Computed values

Within DFT (PBEsol), Ca3FeNb2O9 (P-3m1) (6 GPa) is found to have an atomic volume of 11.8 Å^3/atom.
SrCrTiO6 (P-1) was studied in r2SCAN meta-GGA, where its crystallographic density D_x equals 3.83 g/cm^3, its formation energy ΔE_cp relative to the most competing phases equals 99 meV atom⁻¹ and its atomisation energy per atom equals 5.71 eV atom⁻¹.
Cu2ZnSnSe3S (Cm) was studied in HSE06 hybrid DFT, where its atomic volume equals 22.6 Å^3/atom.
Cs2KCoF6 (Immm) was studied in r²SCAN+U, where its number of electrons in occupied 2p states per F atom equals 5.7 and its VBM-referenced center of mass of the occupied F 2p partial DOS equals -1.75 eV.
Within HSE06 hybrid DFT, Si3F10 (P21) is found to have an atomic volume of 20.2 Å^3/atom.
Within r2SCAN meta-GGA, LaV4Fe8 (I4/mmm) is found to have a magnitude of the V quadrupole coupling constant of 4.24 MHz and a highest pure quadrupole resonance frequency of vanadium of 0.898 MHz.
CuAl6(PO4)4(OH)8·4H2O (P-1) was studied in r²SCAN+U, where its magnetization equals 0.025 T.
Zr4AlSnC2 (P-6m2) was studied in r2SCAN meta-GGA, where its lightness (L*) equals 73, its a* equals 1, its CIE b* equals -1 and its C* equals 1.